Simulation summary

crystal, symmetry, functional, remark, total magnetic moment [μB/formula unit]
orthorhombic B3ReTa2, "Cmcm, orthorhombic", GGA-PBE, -, 0.00
orthorhombic BY3, "Cmcm, orthorhombic", r²SCAN, the magnetic order is undecided, 1.69
Tl2SnTe2, Cm, DFT-LDA, -, 0.00
orthorhombic HfLuO4Rb, "Pbcm, orthorhombic", HSEsol, -, 0.00
monoclinic I2PdRhTe2, "C2/m, monoclinic", r2SCAN+rVV10, -, 0.00
monoclinic Br2Cl4IrTl2, "C2/m, monoclinic", r2SCAN+rVV10, -, 1.00
trigonal CaCs2I6Mn, "P-3m1, trigonal", r2SCAN+U+rVV10, -, 0.00
cubic AuNi7, "Fm-3m, cubic", AM05, -, 3.93
tetragonal Ba6MgO26Sr20, "I4mm, tetragonal", r²SCAN, -, 0.00
tetragonal AgFe2GaTe4, "I-42m, tetragonal", r2SCAN+rVV10, -, 0.00
L11 CuNi, "R-3m, rhombohedral", GGA-PBE, -, 0.05
hexagonal BaH3Ni, "P63/mmc, hexagonal", r²SCAN, -, 0.00
2H-LiS2Ta, -, r²SCAN, -, 0.00
BaCoO2, P4/nmm, HSE, not the ground state, 3.0
ErCrO4, I41/a, r²SCAN, other calculations of this phase find no net moment, 4.00
Nb2PSe2, P63/mmc, GGA-PBEsol, -, 0.00
tetragonal Ni4Rh, "I4/mmm, tetragonal", vdW-DF-C09, -, 3.25
Zr5IrSb3, P63/mcm, r²SCAN, -, 0.00
tetragonal AlMnN2, "I-42d, tetragonal", r²SCAN, the magnetic order is undecided, 0.00
β-O7V2Zn2, "C2/m, monoclinic", GGA-PBEsol, -, 0.00
TlSe-type GaInSe2, -, r2SCAN+rVV10, -, 0.00
trigonal Cd2MnTe3, "P3m1, trigonal", r2SCAN+rVV10, -, 0.00
Sr2LaOsO6, P21/c, r²SCAN, -, 0.00
La3BiO4, P4/mmm, r²SCAN, the magnetic order is undecided, 0.00
scheelite-type BaWO4, I41/a, HSE, -, 0.00
tetragonal BCCoLa, "P4/nmm, tetragonal", HISS, "doubtful: the cells may be in different spin or electronic states, so their differences needn't come from the stated change; another spin order may be lower", 1.18
orthorhombic F3HgRb, "Pnma, orthorhombic", HSE, -, 0.00
hexagonal BaLiP, "P63/mmc, hexagonal", r2SCAN+rVV10, -, 0.00
Ba2IrCu, R3m, optB86b-vdW, -, 0.00
monoclinic O7ScSi2Y, "C2, monoclinic", r²SCAN, -, 0.00
orthorhombic F4FeO4V3, "Ama2, orthorhombic", r²SCAN, another spin order may be lower, 3.0
orthorhombic NiO4PRb, "Pna21, orthorhombic", r²SCAN, other calculations of this phase find no net moment, 2.00